DFT results

Task: estimate the r2SCAN result for TlLaF6 (C2).
Answer: cell volume 623.5 Å³, number of atoms in the cell 48 and volume per atom 12.99 Å³